Calculated properties

We ran r2SCAN shifted to the HSE06 gap on Ho3Si3O10F (P21/c) and found that its nb(589 nm) is 1.72, its principal refractive index at 589 nm (5° from a) is 1.73 and its n (λ = 589 nm, E nearly ⊥ ab) is 1.75.
We ran r2SCAN+rVV10 shifted to the HSE06 gap on Na2Sr3NpS6 (C2/m) and found that its principal refractive index at 589 nm (4° from b) is 2.19, its refractive index at 589 nm nearly normal to the bc plane is 2.20 and its n (λ = 589 nm, E at 8° to c) is 2.24.
When YTh3O8 (C2/m) is calculated with r2SCAN shifted to the HSE06 gap, the nb(589 nm) is 2.22, the n (λ = 589 nm, E at 22° to c) is 2.35 and the principal refractive index at 589 nm (34° from a) is 3.92.
When SrIr4In2Ge4 (I-42m) is calculated with r2SCAN shifted to the HSE06 gap, the ordinary refractive index at 589 nm is 4.70 and the refractive index at 589 nm for light polarized along c is 4.42.
We ran r2SCAN+U shifted to the HSE06 gap on Na2SrUF8 (I-4m2) and found that its ordinary refractive index at 589 nm is 1.49 and its refractive index at 589 nm for light polarized along c is 1.50.
We ran r2SCAN+U shifted to the HSE06 gap on SrMnTaO5 (C2/c) and found that its principal refractive index at 589 nm (27° from a) is 2.07, its n (λ = 589 nm, E at 47° to c) is 2.17 and its nb(589 nm) is 2.22.
We ran r2SCAN shifted to the HSE06 gap on FrLaNb2O7 (P4/mmm) and found that its ordinary refractive index at 589 nm is 2.09 and its refractive index at 589 nm for light polarized along c is 2.13.
We ran r2SCAN+U shifted to the HSE06 gap on corundum-type Co2O3 and found that its ordinary refractive index at 589 nm is 2.78 and its refractive index at 589 nm for light polarized along c is 2.87.
When FeMoSbO6 (P42nm) is calculated with r2SCAN+U shifted to the HSE06 gap, the ordinary refractive index at 589 nm is 2.82 and the refractive index at 589 nm for light polarized along c is 2.61.
When AlSiAs3 (Pnma) is calculated with r2SCAN shifted to the HSE06 gap, the n (E ∥ a, λ = 589 nm) is 4.34, the nb(589 nm) is 4.40 and the refractive index at 589 nm for light polarized along c is 4.42.
We ran r2SCAN+rVV10 shifted to the HSE06 gap on RbPuGe2Br8 (P-1) and found that its principal refractive index at 589 nm (40° from a) is 1.88, its n (λ = 589 nm, E at 6° to c) is 1.94 and its principal refractive index at 589 nm (41° from b) is 2.01.
As measured, ZrS2 (P-3m1) has a refractive index of 3.14 (in the basal plane) and a refractive index of 1.74 (along c). We ran r2SCAN+rVV10 shifted to the HSE06 gap on ZrS2 (R-3m) and found that its ordinary refractive index at 589 nm is 3.41 and its refractive index at 589 nm for light polarized along c is 2.79.